Computed values

Sn2Hf2Se5S3 (Cm)
functional: r2SCAN+D3(BJ)
mh* (harmonic average over directions): 0.366 m_0
highest Γ-point phonon frequency of the simulation cell: 314.3 cm^-1
alloy formation enthalpy from the P3m1 parent compounds HfSnS4 and HfSnSe4: -3.950 meV per atom

trigonal Nd2O2S(0001) on a hexagonal MoSe2(0001) substrate
functional: r2SCAN+rVV10
work of separation: 0.361 J/m2
smallest cross-interface atomic separation: 3.10 Å
interface dipole Δ: -0.143 eV

C20H20I2N8 (P-1)
functional: r2SCAN+rVV10
ratio of bulk to shear moduli (K/G): 2.36
longitudinal speed of sound: 3.41 km/s
S-wave velocity VS: 1.78 km/s
average sound speed v_avg: 1.99 km/s
ΘD: 268 K
minimum lattice thermal conductivity κ_min: 0.79 W m-1 K-1

copper iron rhodium oxide (Cu3FeRh2O6) (P-3m1), temperature: 300
functional: Boltzmann equation in PET-OMat, on a structure that the potential relaxed and DFT didn't
directionally averaged lattice contribution to the thermal conductivity at room temperature (MLFF + BTE): 27.40 W m-1 K-1
κL along the highest-κL direction (BTE, MLIP, 300 K): 29.61 W m-1 K-1
lowest directional lattice thermal conductivity at room temperature from the Boltzmann transport equation with a machine-learning interatomic potential: 26.30 W m-1 K-1
κph anisotropy ratio (max/min, 300 K, MLFF + BTE): 1.13
MLIP-BTE average κ_lat at room temperature with no isotope scattering: 28.16 W m-1 K-1
MLIP-BTE average phonon linewidth normalized by frequency at room temperature: 2.64 %

NpSe2I12 (R-3m)
functional: r2SCAN+rVV10
mean Np Bader volume: 21.6 Å3
mean Se Bader volume: 24.1 Å3
mean I Bader volume: 50.3 Å3

ZnTi2N MAX phase
functional: r2SCAN
E_f: -1.14 eV/atom

ScOCl (Pmmn)
functional: r2SCAN+rVV10
∂Eg/∂p: 3.4 meV/GPa
computed band gap volume deformation potential: -0.09 eV
computed volume deformation potential of the minimum direct band gap: -0.09 eV
hydrostatic bulk modulus: 27.1 GPa

C6H4LiNO3 (C2/c)
functional: HSE06
computed bandgap: 3.86 eV

rubidium copper gallium bromide (RbCuGa2Br8) (P-3)
functional: r2SCAN+rVV10
main component Vzz of the EFG tensor at Rb: 0.006 ×10²¹ V/m²
EFG asymmetry parameter η at the Rb site: 0.00
magnitude of the Rb quadrupole coupling constant: 0.019 MHz
highest nuclear quadrupole resonance frequency of rubidium: 0.009 MHz
main component Vzz of the EFG tensor at Cu: -0.62 ×10²¹ V/m²
EFG asymmetry parameter η at the Cu site: 0.00

intermetallic Ca2Bi (I4/mmm), (101) slab, terminated by a half layer of Ca over Ca and Bi
functional: r2SCAN+rVV10
outward shift δz of outer Ca atoms with respect to mid-slab: 0.23 Å

gallium vanadium oxide (GaVO4) (Cmcm), under uniaxial strain of +1.5% in the [100] direction
functional: PBEsol
mean atomic volume: 11.6 A^3/atom

NaNiVO4 (R-3)
functional: r2SCAN with the gap of HSE06, with independent particles
thin-film extinction coefficient (k) at λ = 193 nm: 0.81
n (film, λ = 193 nm): 2.32